According to r2SCAN, the potassium barium osmium oxide KBa₂Os₃O₁₂ (space group No. 166) has a volume of the unit cell (hexagonal axes) of 765.2 Å³ and a number of atoms in the cell of 54. At the r²SCAN+SOC level, In₂AlGa₃P₄As₂ (space group No. 5) shows a unit cell volume (24 atoms) of 548.0 Å³. According to r²SCAN+rVV10, CsPd₃Pb₂ intermetallic (space group No. 164) has a cell volume V (6 atoms) of 159.8 Å³. According to r2SCAN, PdNi2 (space group Fmmm) has a volume of the unit cell (Z = 4) of 145.5 Å³ and a volume per atom of 12.13 Å³. According to LDA, GeSc2Te4 (space group R-3m) has a unit cell volume (hexagonal axes) of 577.7 Å³ and a number of atoms in the cell of 21. According to r2SCAN, AgScP2Se6 (space group P-31c) has a unit-cell volume (20 atoms) of 512.8 Å³. At the r²SCAN+rVV10 level, TiCu₂Pt₂ intermetallic (space group No. 139) shows a cell volume of 139.6 Å³ and a number of atoms in the cell of 10. According to r2SCAN, the yttrium nickel silicide Y₃Ni₄Si₄ (space group No. 71) has a unit cell volume of 363.4 Å³ and a number of formula units Z of 2. According to SevenNet-0 (machine-learned potential), Ca₂RhPdZn intermetallic (space group No. 8) has a unit cell volume of 213.5 Å³, a number of formula units Z of 2 and a volume per atom of 21.35 Å³. At the PBEsol level, ordered PdGe₀.₂₅Si₀.₇₅ (space group No. 26) shows a unit cell volume (16 atoms) of 237.8 Å³. At the LDA level, the cesium tin iodide Cs₂SnI₆ (space group No. 225) shows a volume of the unit cell of 1456 Å³, a number of atoms in the cell of 36 and a volume per atom of 40.44 Å³. At the PBEsol level, Ti₇Ta₂Sn₂C₆As₂ (space group No. 10) shows a cell volume V of 508.4 Å³, a number of formula units Z of 2 and a volume per atom of 13.38 Å³. According to PBE0, SrIF₅ (space group No. 8) has a unit-cell volume of 215.7 Å³ and a number of atoms in the cell of 14. According to r2SCAN, Ga₂Al₄N₃As₃ (space group No. 8) has a unit cell volume (24 atoms) of 384.1 Å³. According to r²SCAN+D3(BJ), 1T-NbSe₂ has a volume of the unit cell of 65.35 Å³ and a number of atoms in the cell of 3. According to r²SCAN+rVV10, TbYH₂I₄ (space group No. 187) has a unit cell volume of 212.6 Å³ and a number of atoms in the cell of 8. According to r²SCAN+rVV10, GeS (space group No. 63) has a cell volume V (8 atoms) of 191.6 Å³. At the r2SCAN level, the potassium sodium nickel fluoride K₂NaNiF₆ (space group No. 139) shows a volume of the conventional unit cell (20 atoms) of 271.4 Å³. According to PBEsol, NiCu₄Al₅ intermetallic (space group No. 123) has a unit cell volume of 126.3 Å³, a number of formula units Z of 1 and a volume per atom of 12.63 Å³. At the PBEsol level, the indium fluoride In₂F₃ (space group No. 12) shows a unit cell volume (20 atoms) of 359.0 Å³ and a volume per atom of 17.95 Å³. At the PET-MAD-S 1.6 (machine-learned potential) level, Y₂Ni₂CGe₂ (space group No. 12) shows a unit cell volume of 225.8 Å³, a number of formula units Z of 2 and a volume per atom of 16.13 Å³. According to LDA, the niobium platinum silicide NbPtSi₂ (space group No. 123) has a volume of the unit cell of 56.78 Å³, a number of formula units Z of 1 and a volume per atom of 14.20 Å³. At the r2SCAN level, Re₂RuAl₂ intermetallic (space group No. 139) shows a volume of the unit cell of 139.2 Å³ and a number of atoms in the cell of 10. At the LAK level, spherocobaltite (CoCO₃) shows a unit cell volume (hexagonal axes) of 285.9 Å³ and a number of atoms in the cell of 30. According to HSE12s, the titanium germanide Ti₃Ge (space group No. 63) has a unit cell volume of 253.2 Å³, a number of atoms in the cell of 16 and a volume per atom of 15.82 Å³. At the CHGNet 0.3.0 (machine-learned potential) level, Np (space group Pnma) shows a unit cell volume of 147.6 Å³ and a number of atoms in the cell of 8. According to rVV10, WNbS₂TeSe (space group No. 6) has a volume of the conventional unit cell (Z = 2) of 263.4 Å³. At the MACE-MPA-0 (machine-learned potential) level, full-Heusler TiCo₂Sn shows a unit cell volume of 222.1 Å³ and a number of atoms in the cell of 16. At the r²SCAN+rVV10 level, PbGe(BO₃)₂ (space group No. 148) shows a unit cell volume (hexagonal axes) of 327.3 Å³ and a number of atoms in the cell of 30. At the r2SCAN level, the barium lutetium zirconium nitride BaLu₃ZrN₅ (space group No. 11) shows a cell volume V (20 atoms) of 287.0 Å³. At the r2SCAN level, CuTa₃Nb₂Ru₆ intermetallic (space group No. 99) shows a cell volume V of 184.1 Å³ and a number of atoms in the cell of 12. At the PBEsol level, the iridium beryllium silicide IrBeSi (space group No. 216) shows a cell volume V (Z = 4) of 165.2 Å³.